Calculated properties

CaNaAt3 [P6_3/mmc, no. 194] by HSEsol → computed min. direct gap 2.411 eV
kotulskite (PdTe) by DFT (r2SCAN) → D_calc 8.94 g/cm^3, E_hull (compound itself excluded from the hull) 23 meV/atom, E_coh 3.54 eV atom⁻¹, electronic DOS g(E_F) 0.53 per eV per atom; vs measured: density = 9.18 g/cm³ (kotulskite, nickeline type), cohesive energy = 626 kJ/mol (heats of formation)
In4Cu2Ni [R-3m, no. 166], +1% biaxial strain in the (0001) plane by AM05 → N(E) within ~0.2 eV of E_F 0.432 states/eV per atom, strain energy per atom 0.905 meV/atom, average in-plane stress (tensile positive) 0.912 GPa
Ba2CaCu2 [P4/mbm] by DFT (r2SCAN) → Re(ε) at 633 nm -6.2, imaginary part of the relative permittivity at 633 nm 8.5